First-principles data

Ba2AsP [Cm], at 600 K; r2SCAN+rVV10; phonon frequency at which cumulative κ_lat reaches 50% of the total: 42 cm⁻¹; phonon frequency at which cumulative κ_lat reaches 90% of the total: 98 cm⁻¹
Mo3Al8 [C2/m], at 600 K; r2SCAN; phonon frequency at which cumulative κ_lat reaches 50% of the total: 114 cm⁻¹; phonon frequency at which cumulative κ_lat reaches 90% of the total: 253 cm⁻¹
iron(III) titanate (Fe2TiO5) [C2/c], at 600 K; r2SCAN+U; phonon frequency at which cumulative κ_lat reaches 50% of the total: 82 cm⁻¹; phonon frequency at which cumulative κ_lat reaches 90% of the total: 282 cm⁻¹
Sr2WN3 [P-1], at 600 K; r2SCAN; phonon frequency at which cumulative κ_lat reaches 50% of the total: 52 cm⁻¹; phonon frequency at which cumulative κ_lat reaches 90% of the total: 164 cm⁻¹
cadmium germanium nitride (CdGeN2) [Pna2_1], at 600 K; r2SCAN; phonon frequency at which cumulative κ_lat reaches 50% of the total: 50 cm⁻¹; phonon frequency at which cumulative κ_lat reaches 90% of the total: 108 cm⁻¹
K3ScP2 [Ibam], at 600 K; r2SCAN+rVV10; phonon frequency at which cumulative κ_lat reaches 50% of the total: 41 cm⁻¹; phonon frequency at which cumulative κ_lat reaches 90% of the total: 175 cm⁻¹
ordered Ba0.5Sr0.5AgP [P-3m1], at 300 K; r2SCAN+rVV10; phonon frequency at which cumulative κ_lat reaches 50% of the total: 58 cm⁻¹; phonon frequency at which cumulative κ_lat reaches 90% of the total: 113 cm⁻¹
SrCaO2 [P4/mmm], at 300 K; r2SCAN; phonon frequency at which cumulative κ_lat reaches 50% of the total: 77 cm⁻¹; phonon frequency at which cumulative κ_lat reaches 90% of the total: 223 cm⁻¹
LiSr2Be(B2O5)(BO3) [P2_1/c], at 300 K; r2SCAN; phonon frequency at which cumulative κ_lat reaches 50% of the total: 41 cm⁻¹; phonon frequency at which cumulative κ_lat reaches 90% of the total: 211 cm⁻¹
HfSi2O6 [C2/c], at 600 K; r2SCAN; phonon frequency at which cumulative κ_lat reaches 50% of the total: 69 cm⁻¹; phonon frequency at which cumulative κ_lat reaches 90% of the total: 358 cm⁻¹
bismuth trisulfide (Bi2S3) [R-3m], at 300 K; r2SCAN+rVV10; phonon frequency at which cumulative κ_lat reaches 50% of the total: 32 cm⁻¹; phonon frequency at which cumulative κ_lat reaches 90% of the total: 143 cm⁻¹
SrCaGe [Pnma], at 600 K; r2SCAN; phonon frequency at which cumulative κ_lat reaches 50% of the total: 45 cm⁻¹; phonon frequency at which cumulative κ_lat reaches 90% of the total: 110 cm⁻¹
SrHgO2 [R-3m], at 600 K; r2SCAN; phonon frequency at which cumulative κ_lat reaches 50% of the total: 38 cm⁻¹; phonon frequency at which cumulative κ_lat reaches 90% of the total: 121 cm⁻¹
Co2AlSi2 [P-3m1], at 300 K; r2SCAN; phonon frequency at which cumulative κ_lat reaches 50% of the total: 110 cm⁻¹; phonon frequency at which cumulative κ_lat reaches 90% of the total: 227 cm⁻¹
CaScIrO6 [P-31c], at 300 K; r2SCAN; phonon frequency at which cumulative κ_lat reaches 50% of the total: 56 cm⁻¹; phonon frequency at which cumulative κ_lat reaches 90% of the total: 136 cm⁻¹
InSi23 [Pm-3n], at 600 K; r2SCAN; phonon frequency at which cumulative κ_lat reaches 50% of the total: 84 cm⁻¹; phonon frequency at which cumulative κ_lat reaches 90% of the total: 234 cm⁻¹